| crystal | theory | remark | result |
|---|---|---|---|
| Im-3m Li(110) on Pm-3m LuMg(110), fit 2 | r2SCAN+rVV10 | - | work of separation W_sep 1.44 J/m2; minimum atom–atom distance between film and substrate 2.89 Å; ΔΦ (film relative to the substrate) -0.619 eV |
| film of In(101) on MgWO₄(010) (wolframite structure) | r2SCAN+rVV10 | this method failed a lab check: a work of adhesion's change between two substrates | work of separation W_sep 0.40 J/m2; metal–substrate work of adhesion Wa (not exceeding 2σ_metal) 0.40 J/m2; Young's contact angle 103 ° |
| IrO₂(100)/MoO₃(100) | r2SCAN+rVV10 | this method failed a lab check: work of separation | work of separation W_sep 1.49 J/m2 |
| HoHg(110)/ZrSe₃(001) | r2SCAN+rVV10 | this method failed a lab check: work of separation | work of separation W_sep 2.02 J/m2 |
| Im-3m Na(100) on Pm-3m ZrRh3(100) | r2SCAN+rVV10 | - | work of separation W_sep 1.51 J/m2; minimum atom–atom distance between film and substrate 2.77 Å; ΔΦ (film relative to the substrate) -2.12 eV |
| SiC₂N₄(110)/Ag₂O(110) | r2SCAN+rVV10 | - | work of separation W_sep 0.26 J/m2; minimum atom–atom distance between film and substrate 2.23 Å; interface dipole barrier 0.88 eV |
| WC(101̄0)/Ba₂ZnAs₂(110) | r2SCAN+rVV10 | this method failed a lab check: work of separation | work of separation W_sep 0.93 J/m2 |
| Sm(0001)/Ca₂ZnN₂(110) | r2SCAN+rVV10 | this method failed a lab check: work of separation | work of separation W_sep 1.85 J/m2 |